Computed values

When Hg2CdSeS2 (space group No. 36) is calculated with r2SCAN+rVV10, the spontaneous polarisation is 51.2 μC/cm², the upper bound on the polarization switching barrier is 84.2 meV/atom, the polar well depth ΔE per atom (upper bound) is 84.2 meV/atom, the upper bound on the ideal switching field is 16.9 MV/cm and the excess energy of the non-polar reference phase over the polar crystal is 84.2 meV/atom.